| Compound | Symmetry | System | Functional | a-axis length [Å] | Lattice parameter b [Å] | Cell length c [Å] | ρ [g/cm^3] | Nearest-neighbor distance averaged over all atoms [Å] | Shortest Te–neighbor distance in the first coordination shell [Å] |
|---|---|---|---|---|---|---|---|---|---|
| K₂SrCd₂Te₄ | C2/m, no. 12 | -1.6% equibiaxial strain in (010) | HSE06 | 17.31 | 4.664 | 8.592 | 4.596 | 3.053 | 2.764 |